Calculations on NbO2 (niobium dioxide) [C2/m, no. 12] with r2SCAN yield a lowest plasma frequency of any direction of 0.32 eV, a highest plasma frequency of any direction of 0.56 eV, a plasma frequency along a of 0.39 eV, a plasma frequency along b of 0.56 eV, a plasma frequency along c of 0.50 eV and a root-mean-square Fermi velocity of 1.02 10⁵ m/s.